compound & space group & case & method & work function φ [eV] \\
\hline
Al2Pd3Hf3 & Cmcm & (114) surface plane & r²SCAN & 4.24 \\
Pd3MoHf4 & P4/mmm & (110) surface plane, film 11.5 angstroms in thickness & HSE12s & 4.02 \\